Calculated properties

TiV5C4N2 [C2]; PBEsol (remark: doubtful: it relaxed to a cell whose proportions differ from the given one's by over 8%); unit cell volume: 211.4 Å³; number of formula units Z: 2